Simulation summary

Al4Si4Te3S (space group Pm) | r2SCAN+rVV10 | volume of the conventional unit cell 310.8 Å³ | number of formula units Z 1
alpha-tin(II) oxide | optB88-vdW | cell volume V 75.50 Å³ | number of formula units Z 2
Ti-Cu compound TiCu2 (space group P6/mmm) | GGA-PBEsol | cell volume (3 atoms) 38.35 Å³ | volume per atom 12.78 Å³
ClNaO2 (space group C2/c) | GGA-PBEsol | conventional cell volume 238.8 Å³ | number of formula units Z 4 | volume per atom 14.93 Å³